First-principles data

We ran r²SCAN, against HSE06's band edges on interstitial hydrogen (H_i) in CsAlTiO4 (Pna21) and found that its donor ionization energy ΔE_D from the conduction band edge is 1.84 eV, its acceptor ionization energy is 4.38 eV, its deepest defect energy level (above the VBM or below the CBM, whichever is closer) is 1.84 eV and its formation energy of H_i⁺ at the VBM relative to H2 gas is -2.30 eV. We ran DFT-PBEsol on ordered Cs0.5Li0.5AgTe (P-3m1) and found that its lowest optical-branch frequency at the BZ center (negative for an imaginary mode) is 16.72 1/cm. We ran DFT-r2SCAN on KClO3 (potassium chlorate) (Pnma) and found that its hole effective mass along the b axis is 7.8 m0, its hole mass parallel to the c-axis is 9.3 m0 and its hole effective mass along [100] is 35 m0. We ran DFT-HSE06 on nitrogen on the oxygen site (N_O) in CaTe2O5 (P21/c) (site 4e at 0.2 0.52 0.85) (remark: further charges may be stable) and found that its (3+/2+) charge transition level above the VBM is 0.20 eV, its (3+/2+) charge transition level below the CBM is 4.51 eV, its (2+/+) charge transition level above the VBM is 1.09 eV, its (2+/+) charge transition level below the CBM is 3.63 eV, its (+/-) charge transition level above the VBM is 1.55 eV and its (+/-) charge transition level below the CBM is 3.16 eV. We ran DFT-r2SCAN on a neutral oxygen vacancy (V_O) in TiSn4O10 (P42/mnm) (O-rich) and found that its defect formation energy is 4.2 eV. We ran MS-B86bl on a neutral O vacancy (next to 1 Sn and 1 Ti) in Ba3Ti2SnO9 (P-3m1) (30-atom cell, from the pure elements) (remark: doubtful: it includes the strain energy of another functional's geometry) and found that its defect formation energy is 3.7 eV. We ran MS0 on neutral cobalt on the silver site (Co_Ag) (site 2 of 2) in Co3Ag2Cu3 (Cm) (24-atom cell) and found that its electronic DOS in a window of about ±0.4 eV centered on the Fermi energy is 0.434 states/eV per atom, its DOS spin polarization near E_F is -31.81 %, its total magnetization of the cell is 18.56 μB and its maximum spin magnetic moment on a single atom is 1.908 μB. When Na8GeP4 (Fd-3m) is calculated with DFT-r2SCAN, the electron DOS mass m_de is 0.20 m0, the effective density of states for electrons at room temperature is 2.3e+18 cm⁻³, the energy difference between the first and second conduction bands is 0.69 eV, the m_h* is 3.2 m0, the density-of-states mass m_d* for holes is 12 m0 and the valence-band effective DOS at room temperature is 1e+21 cm⁻³.